DFT results

HSE06 hybrid DFT predicts that KTlCu2Br4 (I222, orthorhombic) has an electron effective mass m* of 0.57 m_e.
r2SCAN+U gives CaMnF5 (C2/c) an electron effective mass m* of 7.40 m_e.
GGA-PBEsol gives chalcopyrite silver indium sulfide (I-42d, tetragonal) (-1.5% uniaxial deformation along [110]) (remark: doubtful: the gap is so narrow that the bands may be inverted) an electron effective mass m* of 0.06 m_e.
r2SCAN meta-GGA predicts that LiAgMgCl4 (Imma, orthorhombic) has an electron effective mass m* of 0.41 m_e.
PBEsol+D3(BJ) predicts that ZnTe (zinc telluride) (F-43m, cubic) has an electron effective mass m* of 0.09 m_e. Experiment gives it an electron mass of 0.122 m_e (cubic).
TM gives BeMgO2 (I-42d, tetragonal) an electron effective mass m* of 0.40 m_e.
r2SCAN+U predicts that Y2CoPdO6 (P21/c, monoclinic) has an electron effective mass m* of 3.90 m_e.
GGA-PBEsol gives coesite (silica) an electron effective mass m* of 0.47 m_e. In experiments on SiO2 (amorphous), the electron mass is 0.5 m_e (film, tunnelling effective mass, thermally grown thin oxide, Fowler-Nordheim tunnelling).
r2SCAN meta-GGA predicts that BaCa4Co2N4 (P4/ncc) has an electron effective mass m* of 2.00 m_e.
r2SCAN+D3(BJ)-ATM gives SrPtSeO6 (P312, trigonal) an electron effective mass m* of 1.62 m_e.
HSE06 hybrid DFT predicts that NaAgI6 (P-1, triclinic) (-0.75% (001) biaxial strain) has an electron effective mass m* of 1.07 m_e.
r2SCAN+D4 predicts that carbon tetrafluoride phase II (at 1 gigapascals) has an electron effective mass m* of 0.66 m_e.
GGA-PBEsol gives lanthanum zirconate pyrochlore (-1% (001) biaxial strain) an electron effective mass m* of 0.97 m_e.
r2SCAN+rVV10 gives Rb3Br2Cl (Immm, orthorhombic) an electron effective mass m* of 0.40 m_e.
r2SCAN+rVV10 predicts that BaGa2UCl8 (Pmmm, orthorhombic) has an electron effective mass m* of 18.00 m_e.
HSE06 hybrid DFT gives AgBSe2 (C2/c, monoclinic) (remark: doubtful) an electron effective mass m* of 0.43 m_e.
r2SCAN+rVV10 gives TiGeSe6 (C2/m, monoclinic) an electron effective mass m* of 0.23 m_e.
r2SCAN meta-GGA predicts that ScCrPoO6 (P-31c, trigonal) has an electron effective mass m* of 7.40 m_e.
r2SCAN meta-GGA gives Ca2Lu2O5 (P4/mmm) an electron effective mass m* of 0.40 m_e.
r2SCAN+rVV10 predicts that FrLiZnTe2 (I-4m2, tetragonal) has an electron effective mass m* of 0.20 m_e.
r2SCAN meta-GGA gives Ca3Cu2O5 (Immm, orthorhombic) an electron effective mass m* of 4.00 m_e.
AM05 predicts that CaOF (C2/m, monoclinic) has an electron effective mass m* of 1.47 m_e.
r2SCAN+U predicts that PbCo2(HPO3)3 (Cm, monoclinic) has an electron effective mass m* of 24.00 m_e.
mBEEF predicts that ordered CsMg0.5Cd0.5Br3 (Fm-3m, cubic) has an electron effective mass m* of 0.27 m_e.
DFT-LDA gives Bi2Se2Te (R3m, rhombohedral) an electron effective mass m* of 0.15 m_e.
r2SCAN meta-GGA predicts that Ca6MnN5 (P63/mcm, hexagonal) has an electron effective mass m* of 3.30 m_e.
MGGAC predicts that Na2ZnBr4 (Cmmm) (+2% biaxial strain in the (001) plane) has an electron effective mass m* of 0.49 m_e.
r2SCAN meta-GGA gives Pr2Cu2O2TeSe (P4mm, tetragonal) an electron effective mass m* of 0.42 m_e.
HSEsol gives CsAcS2 (P63/mmc, hexagonal) an electron effective mass m* of 0.54 m_e.
r2SCAN meta-GGA predicts that Dy2Te4SO14 (P-1, triclinic) has an electron effective mass m* of 2.40 m_e.
r2SCAN meta-GGA predicts that LaPmO2Cl2 (P4mm, tetragonal) has an electron effective mass m* of 0.81 m_e.
DFT-LDA predicts that BPH5Br (Cmc21, orthorhombic) has an electron effective mass m* of 1.51 m_e.